DFT results

With r²SCAN with hybrid band edges, we obtain for amorphous Ta0.7Ti0.3O2.35 on top of 4H-SiC (remark: a learned potential made the glass; this method failed a lab check: barrier for electrons) a conduction band step from 4H-SiC to Ta0.7Ti0.3O2.35 of -0.061 eV. With r²SCAN, we obtain for YPt5 in P6/mmm, no. 191 a real relative permittivity (n² − k²) at 633 nm of -7.4 and an imaginary part of the relative permittivity at 633 nm of 23. Calculations on Dy3NpO8 in I4/mmm, no. 139 with HSE (remark: 4f levels left out) yield a calculated E_gap of 2.12 eV. With HSE, we obtain for Na2Tm2B2TeO10 in P21/c, no. 14 a clamped-ion dielectric permittivity ε(∞) of 3.05, a refractive index of 1.75, a birefringence of 0.023, a reflectivity below the band gap of 0.074 and an electronic polarizability αe of 19.3 Å³ per formula unit. With PET-OMat-S (machine-learned potential), we obtain for ZrTiCSe in R3m, no. 160 a frequency of the lowest Γ-point optical mode (negative values denote imaginary frequencies) of 184.8 cm⁻¹. With r²SCAN+U, we obtain for gadolinite-(Y) (Y2Be2FeSi2O10) a r.m.s. amplitude of vibration of iron parallel to the a axis at 298 K of 0.067 Å, a √⟨u_b²⟩ of Fe at 298 K of 0.076 Å, a u_rms,∥c(Fe, 298 K) of 0.063 Å, a r.m.s. amplitude of vibration of silicon parallel to the a axis at 298 K of 0.056 Å, a √⟨u_b²⟩ of Si at 298 K of 0.057 Å and a u_rms,∥c(Si, 298 K) of 0.055 Å. With r²SCAN+rVV10 and HSE06, we obtain for RbGdS2 in R-3m, no. 166 a static εr of 11.1. With r²SCAN, we obtain for TiCrMnAl in F-43m, no. 216 a G of 94.7 GPa, an E of 232 GPa, a Poisson's ratio of 0.22, a mass per unit volume of 5.45 g/cm^3, a modulus of hydrostatic compression of 140 GPa and a universal anisotropy index A^U of 0.40.